{"formula": "CoS2(100) [Pa-3]/Cu2CdSnS4(001) [I-42m] stack", "xc": "r²SCAN+rVV10", "shortest distance across [Å]": 2.33, "interface dipole [eV]": -0.0750}
{"formula": "anatase titania", "case": "Si_i diffusion, net charge +4", "xc": "RPA+ on r²SCAN's orbitals", "remark": "this method missed its lab check", "migration barrier (in all three dimensions) [eV]": 1.70}